DFT results

inverse perovskite Lu<sub>3</sub>InN / r2SCAN / CIELAB lightness L*: 76 / CIELAB red-green coordinate a*: 0.00 / CIELAB b* (+ yellow, − blue): 1 / CIELAB chroma C*: 1
W<sub>2</sub>NiB<sub>2</sub> [Immm, #71] / r2SCAN / n(W 5d) per atom summed over filled states: 4.9 / E<sub>F</sub>-referenced center of mass of the occupied W 5d partial DOS: -3.98 eV / n(Ni 3d) per atom summed over filled states: 8.7 / E<sub>F</sub>-referenced center of mass of the occupied Ni 3d partial DOS: -3.06 eV / n(B 2p) per atom summed over filled states: 2.6 / E<sub>F</sub>-referenced center of mass of the occupied B 2p partial DOS: -5.42 eV
Ti<sub>2</sub>MoAu [P4/mmm, #123] / r2SCAN / imaginary dielectric function ε<sub>2</sub> (interband only) at 0.5 eV: 61 / imaginary dielectric function ε<sub>2</sub> (interband only) at 0.75 eV: 33 / imaginary dielectric function ε<sub>2</sub> (interband only) at 1 eV: 30 / imaginary dielectric function ε<sub>2</sub> (interband only) at 1.25 eV: 26 / imaginary dielectric function ε<sub>2</sub> (interband only) at 1.5 eV: 23 / imaginary dielectric function ε<sub>2</sub> (interband only) at 2 eV: 32
RbCaMn2I8 [P-3] / r2SCAN+U+rVV10 / Bader volume averaged over Rb sites: 35.0 Å3 / Bader volume averaged over Ca sites: 14.4 Å3 / Bader volume averaged over Mn sites: 16.1 Å3 / Bader volume averaged over I sites: 51.5 Å3
Fm-3m Ni(111) on P63/mmc Ti(0001) / r2SCAN+rVV10 / shortest interatomic distance across the interface: 2.27 Å
Cu<sub>2</sub>FeSnS<sub>4</sub> [P-42m, #111] / r2SCAN / Sn quadrupolar asymmetry parameter η<sub>Q</sub>: 0.00 / V<sub>zz</sub>(S): 10.4 ×10²¹ V/m² / S quadrupolar asymmetry parameter η<sub>Q</sub>: 0.00 / magnitude of the S quadrupole coupling constant: 17.5 MHz / highest nuclear quadrupole resonance frequency of sulfur: 8.74 MHz
Mo<sub>3</sub>P<sub>2</sub> [P4/mbm, #127] / SOGGA11 / E<sub>form</sub>: -0.30 eV/atom
CoFe<sub>2</sub>Se<sub>4</sub> [C2/m, #12], dilute Mo dopant / r2SCAN (remark: it replaces Fe) / solution energy at the solubility limit: 0.69 eV / volume change: 3.3 Å³ per solute atom / μ<sub>solute</sub>: 0.3 μB